| Compound | Space group | Functional | Result |
|---|---|---|---|
| NbO2 | P21/c | r²SCAN+D4 | cell volume V 139.9 Å³; number of formula units Z 4 |
| Be4As2S | P3m1 | r²SCAN+rVV10 | cell volume V (Z = 1) 102.8 Å³ |